AuMn2Se4 (space group Fd-3m) was studied in r2SCAN, where its total spin moment per formula unit equals 7.01 μB. NiKCsF4 (space group P4/mmm) was studied in PBE+U, where its magnetic moment per formula unit equals 0.00 μB. CoNi4 (space group R-3m) was studied in r²SCAN-L, where its total magnetic moment per formula unit equals 4.30 μB. Within r²SCAN+rVV10, C20H20CoN6O10 (space group P-1) is found to have a net moment of 3.00 μB per formula unit. Within LDA+U, CoSnPF (space group P4/mmm) (remark: another spin order may be lower) is found to have a magnetic moment of 1.99 μB per formula unit. Within r2SCAN, Ga8CrMo (space group Pm-3m) (remark: the magnetic order is undecided) is found to have a net moment of 0.00 μB/formula unit. GaMn3H (space group P4mm) was studied in r2SCAN, where its net magnetic moment equals 0.00 μB per formula unit. europium diselenide (EuSe2) (space group I4/mcm) was studied in rVV10 (remark: in its own antiferromagnetic order), where its total spin moment equals 0.00 μB/formula unit. Ag2GaAlS4 (space group I-4) was studied in HSE06, where its total magnetic moment equals 0.00 μB per formula unit. Mn2NbSc (space group P4/mmm) was studied in r²SCAN+rVV10 (remark: another spin order may be lower), where its net magnetic moment equals 4.48 μB/formula unit. Within r²SCAN+U+rVV10, NaMnBr4 (space group C2/c) is found to have a magnetic moment of 0.00 μB per formula unit. Within r2SCAN, NiK2Ge2O6 (space group C2221) (remark: another spin order may be lower) is found to have a net moment of 2.00 μB/formula unit.